Calculated properties

compound & symmetry & functional & conventional cell volume [Å³] & number of formula units Z \\
\hline
TaMo3 intermetallic & P2/m & PET-MAD-S 1.6 (machine-learned potential) & 64.93 & 1 \\